Calculated properties

Compound; Symmetry; Theory; Result
TlInMo₂O₈; P3̄m1; PBEsol; "conventional cell volume 219.9 Å³; number of formula units Z 1"
Mg₃Cu₂In; P4/mmm; PBEsol; "volume of the conventional unit cell 105.0 Å³; number of atoms in the cell 6; volume per atom 17.50 Å³"
La₃C₁₂As₂; P3̄m1; r2SCAN+D4; "unit cell volume 243.4 Å³; number of formula units Z 1; volume per atom 14.32 Å³"
CdSnBr₆; R3̄; BEEF-vdW; volume of the unit cell (hexagonal axes, Z = 3) 780.6 Å³
MnSn₄; Fmmm; MACE-MPA-0 (machine-learned potential); cell volume V (Z = 4) 505.6 Å³
Cs2AlH2(BH4); Cmcm; r2SCAN; unit cell volume (Z = 4) 791.2 Å³
MgZnTe₂; Cm; MACE-MPA-0 (machine-learned potential); "unit cell volume 774.5 Å³; number of formula units Z 6"
Ba₁₆Rh₃Au₅; Cm; r2SCAN; unit cell volume (Z = 2) 2251 Å³